DFT results

WTa3 (Immm, no. 71) / r2SCAN meta-GGA / partial DOS of Ta 5d states at EF per eV and Ta atom 0.78 / partial DOS of W 5d states at EF per eV and W atom 0.52
WS1.727Te0.273 (R3m), random alloy / r2SCAN+rVV10 / formation energy from the elements -0.78 eV/atom
Tl2MgSe2O6 (R-3m, no. 166) / HSE06 hybrid DFT / calculated direct band gap 4.27 eV / calculated energy gap including spin-orbit interaction 3.64 eV / calculated direct band gap with SOC 3.64 eV
MnSrNaBr5 (C2/c, no. 15) / r2SCAN+U+rVV10 / energy above the convex hull 101 meV per atom / volumetric mass density 3.41 g/cm^3
CuPtHf (Cmcm, no. 63) / r2SCAN meta-GGA / stiffness matrix element C44 60.8 GPa / stiffness matrix element C55 90.5 GPa / stiffness matrix element C66 66.9 GPa
CuPtCo5 (I4mm, no. 107) / EAM (force field) / Voigt–Reuss–Hill shear modulus 55.65 GPa / aggregate Young's modulus Y (VRH) 150.6 GPa / second-order elastic constant C11 256.7 GPa / second-order elastic constant C12 102.8 GPa / second-order elastic constant C13 156.3 GPa / second-order elastic constant C33 194.1 GPa
Mg2CdZnTe4 (Pm) / SevenNet-l3i5 (machine-learned potential) / formation energy from the elements -0.67 eV/atom
Pd4La2Ge3Sb (P-4m2, no. 115) / r2SCAN meta-GGA / partial DOS of Sb 5p states at EF per eV and Sb atom 0.39
orthorhombic GeSe(100) grown on orthorhombic BaSiO3(001) / r2SCAN+rVV10 / work of separation W_sep 0.58 J m⁻² / minimum distance across the interface d_min 2.00 Å / interface dipole 1.55 eV
K2S3 (Cmc21) / r2SCAN+rVV10 shifted to the HSE06 gap / calculated excess of the optical onset over the energy gap 0.16 eV / direct absorption onset at α = 10 μm⁻¹ 3.47 eV / α_dir(589 nm) 0.00 per μm / photovoltaic efficiency limit of a 0.5 μm film from direct optical transitions 11.1 %
Ga2Zn2Ag5 (P-1, no. 2) / r2SCAN meta-GGA / partial DOS of Ag 4d states at EF per eV and Ag atom 0.047 / partial DOS of Zn 3d states at EF per eV and Zn atom 0.006 / partial DOS of Ga 4s states at EF per eV and Ga atom 0.13 / partial DOS of Ga 4p states at EF per eV and Ga atom 0.37
BaSb2 (P2_1/m, no. 11) / r2SCAN+rVV10 / volume-normalized absorption cross section of a small nanosphere in water (400–700 nm) 11 μm²/μm³ / volume-normalized absorption cross section of a small nanosphere in water (700–1350 nm) 3.3 μm²/μm³